Calculated properties

InNb6Ta (space group Pm-3, cubic) by r²SCAN -> unit-cell volume 148.0 Å³, number of atoms in the cell 8, volume per atom 18.50 Å³